Simulation summary

La3NiIr2Zn3 (P-62m), (11-20) surface, ending in 2 Zn over NiIr2 / DFT-r2SCAN / workfunction: 4.1 eV
Ho5Sb3 (10-11) (P6_3/mcm, hexagonal), top layer 2 Ho, then Sb / r²SCAN+rVV10 / workfunction: 3.1 eV
CsCl-type RhIn (111), top layer half a plane of In, then Rh / DFT-r2SCAN / workfunction: 4.3 eV
ZrCoP (210) (Pnma, orthorhombic), spin-paired calculation / DFT-PBEsol / workfunction: 4.0 eV
Au2SnBi (100) (Pmmn, orthorhombic), 11.0-Å-thick slab / HISS+SOC / workfunction: 4.4 eV
Hf2GaN (P63/mmc), (10-10) surface / r²SCAN+rVV10 / workfunction: 3.8 eV
Y3PdPt2In3 (11-20) (P-62m, hexagonal), top layer half a plane of In, then 2 Y / DFT-r2SCAN / workfunction: 3.1 eV
In3Te (R-3m), (11-20) surface, 4.1 Å film / DFT-PBEsol / workfunction: 4.1 eV